First-principles data

crystal & space group & theory & mean nearest-neighbour (NN) distance of chromium for a coordination number of 3 [angstrom] \\
\hline
Hf4Zr2TiCrN4 & Imm2 & r2SCAN & 2.078 \\